Calculated properties

HSE06 gives the barium titanium tantalum oxide Ba2TiTaO6 (Fm-3m) a unit-cell volume (Z = 4) of 525.9 Å³ and a volume per atom of 13.15 Å³.
r2SCAN gives LiCrVO4 (Imma) a unit-cell volume of 278.3 Å³ and a number of atoms in the cell of 28.
r2SCAN predicts that Sc2CO (I4_1/amd) has a unit-cell volume (Z = 4) of 190.9 Å³.
PBEsol gives the hafnium selenide HfSe2 (Pnma) a unit-cell volume of 239.2 Å³ and a number of atoms in the cell of 12.
PBEsol gives SrCa3N2F2 (R-3m) a unit-cell volume (hexagonal axes) of 769.6 Å³ and a number of formula units Z of 6.
PBEsol gives monoclinic Ba2BiTaO6 a unit-cell volume of 310.7 Å³, a number of atoms in the cell of 20 and a volume per atom of 15.53 Å³.
PBEsol gives intermetallic Ti2Pb (Cmcm) a unit-cell volume (Z = 4) of 222.6 Å³ and a volume per atom of 18.55 Å³.
PET-OMAD-S (machine-learned potential) predicts that BaClBr (P4/nmm) has a unit-cell volume of 186.0 Å³ and a number of formula units Z of 2.
LDA gives CaPb5SnGeO2 (Amm2) a unit-cell volume (20 atoms) of 463.0 Å³.
r2SCAN predicts that the scandium ruthenium silicide ScRu2Si2 (P4/nmm) has a unit-cell volume of 157.6 Å³ and a number of atoms in the cell of 10.
PBEsol gives Ag7Ni3 (C2/m) a unit-cell volume (Z = 2) of 294.3 Å³.
BLYP gives cubic In2O3 a unit-cell volume of 1125 Å³ and a number of atoms in the cell of 80.
LDA gives intermetallic LaYNi4In2 (P-6m2) a unit-cell volume of 140.0 Å³, a number of formula units Z of 1 and a volume per atom of 17.50 Å³.
r2SCAN+rVV10 gives the nickel platinum silicide Ni5Pt3Si4 (I-42m) a unit-cell volume (Z = 2) of 319.7 Å³.
MACE-MPA-0 (machine-learned potential) predicts that TaWCo6 (P-6m2) has a unit-cell volume (8 atoms) of 95.36 Å³ and a volume per atom of 11.92 Å³.
PBEsol predicts that ordered SnS0.2Se0.8 (C2/m) has a unit-cell volume of 515.4 Å³ and a number of atoms in the cell of 20.
PBE0 predicts that Mg5B6O14 (P-1) has a unit-cell volume (Z = 1) of 246.0 Å³.
PBE predicts that the manganese iridium silicide MnIrSi (Pnma) has a unit-cell volume (Z = 4) of 169.6 Å³.
r2SCAN gives Li7Nb8O24 (P1) a unit-cell volume of 851.0 Å³ and a number of formula units Z of 2.
r2SCAN gives Fe2Ni2Ir (I4/mmm) a unit-cell volume (10 atoms) of 120.3 Å³.
MACE-MPA-0 (machine-learned potential) gives NaCu2VS4 (P-42m) a unit-cell volume of 203.9 Å³, a number of atoms in the cell of 8 and a volume per atom of 25.49 Å³.
r2SCAN gives intermetallic Zr6FeIn2 (P-62m) a unit-cell volume (Z = 1) of 193.5 Å³.
r2SCAN+rVV10 predicts that the tungsten sulfide W2S5 (P1) has a unit-cell volume (Z = 8) of 1116 Å³ and a volume per atom of 19.93 Å³.
PBE predicts that NaMgF3 (Pm-3m) has a unit-cell volume of 63.31 Å³ and a number of formula units Z of 1.